1. simple cubic Sb: GGA-PBE volume of the unit cell 30.13 Å³, number of atoms in the cell 1
2. BaC4O4 (I41/amd): GGA-PBEsol volume of the unit cell (Z = 4) 607.7 Å³